Task: estimate the r2SCAN+rVV10 shifted to the HSE06 gap result for C₈H₆BrNS₂ in #4.
Answer: refractive index at 589 nm (along b) 1.72, refractive index at 589 nm (nearly perpendicular to the bc plane) 1.96 and refractive index at 589 nm (at 5° from c) 2.39

Task: estimate the r2SCAN+rVV10 shifted to the HSE06 gap result for RbBiGeS4 in P21/c.
Answer: refractive index at 589 nm (nearly perpendicular to the ab plane) 2.56, refractive index at 589 nm (along b) 2.73 and refractive index at 589 nm (at 8° from a) 2.77

Q: What does r2SCAN shifted to the HSE06 gap + spin-orbit coupling give for Rb₂SrI₂Cl₂ in #139?
A: The refractive index at 589 nm (across c) is 1.72 and the refractive index at 589 nm (along c) is 1.75.

Q: What does r2SCAN shifted to the HSE06 gap give for the potassium zinc fluoride K₄ZnF₆ in #167?
A: The refractive index at 589 nm (across c) is 1.42 and the refractive index at 589 nm (along c) is 1.43.